With r2SCAN+rVV10, we obtain for Fr3BrF2 in Immm a Vzz at the Br nucleus of 1.87 ×10²¹ V/m², a quadrupole asymmetry parameter for bromine of 0.00, a modulus of the bromine nuclear quadrupole coupling e²Qq/h of 14.0 MHz, a frequency of the uppermost Br NQR line of 6.98 MHz, a Vzz at the F nucleus of 0.39 ×10²¹ V/m² and a quadrupole asymmetry parameter for fluorine of 0.30.
Calculations on Pd4Pt5Cu2 in C2/m, #12 with r²SCAN yield a Vzz at the Cu nucleus of 0.82 ×10²¹ V/m², a quadrupole asymmetry parameter for copper of 0.18, a modulus of the copper nuclear quadrupole coupling e²Qq/h of 4.34 MHz and a frequency of the uppermost Cu NQR line of 2.18 MHz.